{"formula": "Si3C", "sg": "P-4m2", "xc": "r2SCAN meta-GGA", "zz component of the C electric-field-gradient tensor in its principal axis system [×10²¹ V/m²]": -1.05, "electric field gradient asymmetry η at the carbon nucleus": 0.00}
{"formula": "C38H18O12S2", "sg": "P-1, #2", "xc": "r2SCAN+rVV10", "zz component of the S electric-field-gradient tensor in its principal axis system [×10²¹ V/m²]": -0.43, "electric field gradient asymmetry η at the sulfur nucleus": 0.06, "magnitude of e²qQ/h at the S site [MHz]": 0.725, "highest zero-field quadrupole resonance frequency of the S nuclei [MHz]": 0.363}
{"formula": "DyRuSi", "sg": "Pnma, #62", "xc": "r2SCAN meta-GGA", "zz component of the Ru electric-field-gradient tensor in its principal axis system [×10²¹ V/m²]": 7.19, "electric field gradient asymmetry η at the ruthenium nucleus": 0.15, "magnitude of e²qQ/h at the Ru site [MHz]": 80.0, "highest zero-field quadrupole resonance frequency of the Ru nuclei [MHz]": 23.9, "zz component of the Si electric-field-gradient tensor in its principal axis system [×10²¹ V/m²]": 2.16, "electric field gradient asymmetry η at the silicon nucleus": 0.51}
{"formula": "YCoRhGe2", "sg": "I-4m2, #119", "xc": "r2SCAN meta-GGA", "zz component of the Y electric-field-gradient tensor in its principal axis system [×10²¹ V/m²]": -3.55, "electric field gradient asymmetry η at the yttrium nucleus": 0.00, "zz component of the Co electric-field-gradient tensor in its principal axis system [×10²¹ V/m²]": -0.21, "electric field gradient asymmetry η at the cobalt nucleus": 0.17, "magnitude of e²qQ/h at the Co site [MHz]": 2.15, "highest zero-field quadrupole resonance frequency of the Co nuclei [MHz]": 0.459}
{"formula": "Zn4B6O12Te", "sg": "I-43m, #217", "xc": "r2SCAN meta-GGA", "zz component of the Te electric-field-gradient tensor in its principal axis system [×10²¹ V/m²]": 0.00}
{"formula": "KAgY2F8", "sg": "Pmmm, #47", "xc": "r2SCAN meta-GGA", "zz component of the Y electric-field-gradient tensor in its principal axis system [×10²¹ V/m²]": 3.07, "electric field gradient asymmetry η at the yttrium nucleus": 0.07}
{"formula": "YAlB4", "sg": "Pbam", "xc": "r2SCAN meta-GGA", "zz component of the Y electric-field-gradient tensor in its principal axis system [×10²¹ V/m²]": -1.17, "electric field gradient asymmetry η at the yttrium nucleus": 0.70, "zz component of the Al electric-field-gradient tensor in its principal axis system [×10²¹ V/m²]": 0.84, "electric field gradient asymmetry η at the aluminum nucleus": 0.06, "magnitude of e²qQ/h at the Al site [MHz]": 2.99, "highest zero-field quadrupole resonance frequency of the Al nuclei [MHz]": 0.895}
{"formula": "ZrIrCu4", "sg": "F-43m, #216", "xc": "r2SCAN meta-GGA", "zz component of the Zr electric-field-gradient tensor in its principal axis system [×10²¹ V/m²]": 0.00, "zz component of the Ir electric-field-gradient tensor in its principal axis system [×10²¹ V/m²]": 0.00, "zz component of the Cu electric-field-gradient tensor in its principal axis system [×10²¹ V/m²]": 0.07, "electric field gradient asymmetry η at the copper nucleus": 0.00, "magnitude of e²qQ/h at the Cu site [MHz]": 0.349, "highest zero-field quadrupole resonance frequency of the Cu nuclei [MHz]": 0.174}
{"formula": "Y4GaC2S", "sg": "P-6m2, #187", "xc": "r2SCAN meta-GGA", "zz component of the Ga electric-field-gradient tensor in its principal axis system [×10²¹ V/m²]": -17.3, "electric field gradient asymmetry η at the gallium nucleus": 0.00, "magnitude of e²qQ/h at the Ga site [MHz]": 71.5, "highest zero-field quadrupole resonance frequency of the Ga nuclei [MHz]": 35.7, "zz component of the C electric-field-gradient tensor in its principal axis system [×10²¹ V/m²]": 0.43, "electric field gradient asymmetry η at the carbon nucleus": 0.00}
{"formula": "Rh3Bi", "sg": "Pm-3m, #221", "xc": "r2SCAN meta-GGA", "zz component of the Rh electric-field-gradient tensor in its principal axis system [×10²¹ V/m²]": -4.85, "electric field gradient asymmetry η at the rhodium nucleus": 0.00, "zz component of the Bi electric-field-gradient tensor in its principal axis system [×10²¹ V/m²]": 0.00}
{"formula": "Y2Mg2Cu", "sg": "Ibam", "xc": "r2SCAN meta-GGA", "zz component of the Y electric-field-gradient tensor in its principal axis system [×10²¹ V/m²]": -4.15, "electric field gradient asymmetry η at the yttrium nucleus": 0.44, "zz component of the Mg electric-field-gradient tensor in its principal axis system [×10²¹ V/m²]": 0.68, "electric field gradient asymmetry η at the magnesium nucleus": 0.47, "magnitude of e²qQ/h at the Mg site [MHz]": 3.29, "highest zero-field quadrupole resonance frequency of the Mg nuclei [MHz]": 0.948}
{"formula": "CaY2Ir2", "sg": "P4/mbm", "xc": "r2SCAN meta-GGA", "zz component of the Ca electric-field-gradient tensor in its principal axis system [×10²¹ V/m²]": 4.68, "electric field gradient asymmetry η at the calcium nucleus": 0.00, "magnitude of e²qQ/h at the Ca site [MHz]": 4.62, "highest zero-field quadrupole resonance frequency of the Ca nuclei [MHz]": 0.990, "zz component of the Y electric-field-gradient tensor in its principal axis system [×10²¹ V/m²]": 6.35, "electric field gradient asymmetry η at the yttrium nucleus": 0.26}